{"formula": "Co5Ni2Pt3", "sg": "P2/m", "xc": "DFT (PBE)", "remark": "another spin order may be lower", "net moment per formula unit [μB]": 11.17}
{"formula": "C6ScZr5", "sg": "C2/m", "xc": "DFT (r2SCAN)", "magnetic moment per formula unit [μB]": 0.00}
{"formula": "FeGa4Ru5", "sg": "P4/mmm", "xc": "DFT (r2SCAN)", "magnetic moment per formula unit [μB]": 0.00}
{"formula": "MoSn2Te5", "sg": "Cm", "xc": "r2SCAN+rVV10", "remark": "the magnetic order is undecided", "total spin moment [μB/formula unit]": 0.61}
{"formula": "CaCl8Li2Mo", "sg": "P-1", "xc": "r2SCAN+U+rVV10", "total magnetic moment per formula unit [μB]": 0.00}
{"formula": "Po6Rb2Tl", "sg": "I4/mmm", "xc": "r2SCAN+rVV10", "total magnetic moment per formula unit [μB]": 0.00}
{"formula": "LaNaNiO6W", "sg": "P21", "xc": "DFT (r2SCAN)", "total spin moment [μB per formula unit]": 0.00}
{"formula": "CuInS4Sn", "sg": "Imma", "xc": "DFT (r2SCAN)", "net magnetic moment [μB per formula unit]": 0.00}
{"formula": "O-phase AlNbTi2", "xc": "r2SCAN+rVV10", "net magnetic moment [μB per formula unit]": 0.00}
{"formula": "CuHg2InS4", "sg": "I-4", "xc": "DFT (r2SCAN)", "net moment [μB/formula unit]": 0.00}
{"formula": "LiSbS2", "sg": "Pna21", "xc": "r2SCAN+rVV10", "total magnetic moment per formula unit [μB]": 0.00}
{"formula": "Ge4Ni2O14Sr3", "sg": "C2", "xc": "DFT (r2SCAN)", "remark": "another spin order may be lower", "net magnetic moment [μB per formula unit]": 2.00}
{"formula": "CaNiC2", "sg": "P4/mmm", "xc": "DFT (r2SCAN)", "magnetic moment per formula unit [μB]": 0.00}
{"formula": "AlBi8In7O24", "sg": "P1", "xc": "r2SCANh", "net magnetic moment [μB per formula unit]": 0.00}
{"formula": "CdGe2O5", "sg": "Cmcm", "xc": "hybrid DFT (HSE06)", "total spin moment per formula unit [μB]": 0.00}
{"formula": "F6FrTi2", "sg": "C2/c", "xc": "r2SCAN+U", "total magnetic moment [μB per formula unit]": 3.00}